DFT results

| Formula | Space group | Functional | Conventional cell volume (hexagonal axes, 18 atoms) [Å³] |
|---|---|---|---|
| ZrNBr | #166 | r²SCAN+D3 | 336.4 |